Calculated properties

When MoSi7C8 (No. 160) is calculated with MACE-MPA-0 (machine-learned potential), the unit cell volume (hexagonal axes) is 518.0 Å³ and the number of atoms in the cell is 48. When Nb3TiYCa3O12 (No. 7) is calculated with r²SCAN, the unit cell volume is 481.6 Å³, the number of atoms in the cell is 40 and the volume per atom is 12.04 Å³. We ran HSE06 on Tl2Pd3S2 (No. 166) and found that its unit cell volume (hexagonal axes) is 424.0 Å³ and its number of formula units Z is 3. When Au5Pt3 (No. 65) is calculated with r²SCAN, the unit cell volume (16 atoms) is 265.4 Å³ and the volume per atom is 16.59 Å³. When Co5Rh2Ru2Ta3 (No. 25) is calculated with PBE, the unit cell volume (12 atoms) is 159.7 Å³. When IrRhO4 (No. 65) is calculated with PBEsol, the unit cell volume is 124.7 Å³ and the number of formula units Z is 2. When VTaN2 (No. 174) is calculated with PET-OMat-S (machine-learned potential), the unit cell volume is 127.1 Å³ and the number of formula units Z is 3. We ran SCAN on Li3Au (No. 221) and found that its unit cell volume (4 atoms) is 59.32 Å³. When TaSi (No. 225) is calculated with rev-vdW-DF2, the unit cell volume (8 atoms) is 135.4 Å³. We ran r²SCAN on magnesium orthogermanate (No. 55) (remark: doubtful: this method may have relaxed the cell to another structure than the given one) and found that its unit cell volume is 132.7 Å³ and its number of atoms in the cell is 14. We ran MACE-MPA-0 (machine-learned potential) on BaCaCu2O4 (Amm2) and found that its unit cell volume is 243.0 Å³ and its number of atoms in the cell is 16. We ran r2SCAN+D4 on BiBrCl2 (No. 63) and found that its unit cell volume is 503.2 Å³ and its number of atoms in the cell is 16.